* corundum-type Ga2O3: PET-OMat-S (machine-learned potential) cell volume (hexagonal axes, Z = 6) 303.0 Å³
* rhombohedral CuAl2B6 (space group R-3m, rhombohedral): r2SCAN unit-cell volume (hexagonal axes, 27 atoms) 228.1 Å³